Computed values

Formula  Symmetry  Method  Remark  Result
BaLaYMnO6  P2_1  r2SCAN+U  -  calculated least direct gap 2.87 eV
Dy2GeO5  C2/c  HSE06  4f levels left out  calculated least direct gap 5.75 eV
AgCuSb2Te2S2  Pmn2_1  HSE06  -  calculated least direct gap 1.69 eV; calculated band gap with spin-orbit coupling 1.39 eV
Rb3Pm2SmS6  C2/m  HSE06  4f levels left out  calculated least direct gap 3.46 eV